* Zr2NiPdCu2Ga2 (P-4m2): DFT (r2SCAN) average volume of zirconium atoms by Bader partitioning 13.3 Å3, average volume of nickel atoms by Bader partitioning 15.2 Å3, average volume of palladium atoms by Bader partitioning 19.1 Å3, average volume of copper atoms by Bader partitioning 14.3 Å3, average volume of gallium atoms by Bader partitioning 15.3 Å3
* Zr2CoB6 (Pbam): DFT (r2SCAN) rigidity modulus 200 GPa, elastic modulus (E) 467 GPa, Poisson's ratio 0.17, density 6.05 g/cc, incompressibility K 232 GPa, universal anisotropy 0.17
* P63/mmc Tl(0001) on R3m MoS2(0001): r2SCAN+rVV10 with HSE06 band edges (remark: this method failed a lab check: a barrier's change between two metals on one substrate) n-SBH 0.33 eV, p-SBH 1.08 eV
* ZrMoN2 (P4/mmm): AM05 DOS near EF (about ±0.2 eV) 0.635 states/eV per atom
* Ca2NiGaO5 (Ima2): DFT (r2SCAN) rigidity modulus 61 GPa, elastic modulus (E) 159 GPa
* Ca2ZrTaO6 (Fm-3m): DFT (PBEsol) DOS near EF (about ±0.2 eV) 0.198 states/eV per atom
* SrAl2S4 (Cccm): DFT (r2SCAN) orientationally averaged static dielectric constant ε(0) 8.0, average polar optical phonon energy ħω_po 35 meV, mean energy of the phonon modes ⟨Eph⟩ 31 meV
* cubic ScPd3(100)/cubic Si(100) interface: r2SCAN+rVV10 minimum distance across the interface d_min 2.37 Å, interfacial dipole energy -0.40 eV
* quaternary Heusler MnFeNiGa: DFT (r2SCAN) site-projected magnetic moment of Fe 2.12 μB, site-projected magnetic moment of Ni 0.41 μB
* AgInGeSe4 (I-4): r2SCAN+rVV10 shifted to the HSE06 gap calculated absorption onset relative to the band gap 0.03 eV, optical absorption edge at 10 μm⁻¹ (direct transitions only) 2.77 eV, direct contribution to the absorption coefficient at 589 nm 1.8 per μm, maximum theoretical PV efficiency for a 0.5-micrometer-thick absorber (direct absorption only) 21.0 %
* NiSnO3 (R-3): r2SCAN+U calculated band-gap energy 2.4 eV
* CuZnScSe3 (Cm): DFT (PBEsol) (remark: doubtful) mh* (harmonic average over directions) 0.833 m_0
* BaSc2Te4 (Pnma), H interstitial defect (H_i), in the growth environment that most promotes this defect: r2SCAN+rVV10 with HSE06 band edges defect formation energy E^f for a mid-gap Fermi level 1.90 eV
* Bi2Sn5S8 (P-3m1): HSE06+SOC relaxation-time-normalized electrical conductivity of the undoped crystal at 300 K 3.2 ×10¹⁸ per Ω m s, relaxation-time-normalized electrical conductivity of the undoped crystal at 600 K 5.2 ×10¹⁸ per Ω m s, relaxation-time-normalized electrical conductivity of the undoped crystal at 900 K 7.5 ×10¹⁸ per Ω m s
* InSnSbSe (R3m), Mössbauer hyperfine parameters of 119Sn: r2SCAN+rVV10 isomeric shift of Sn referred to CaSnO3 or SnO2 3.27 mm/s, QS(Sn) 1.55 mm/s, electric field gradient Vzz at Sn -18.7 ×10²¹ V/m², asymmetry parameter of the electric field gradient at Sn 0.00
* Sn2SbTe (R-3m): r2SCAN+rVV10 electric field gradient Vzz at Te 3.00 ×10²¹ V/m², asymmetry parameter of the electric field gradient at Te 0.00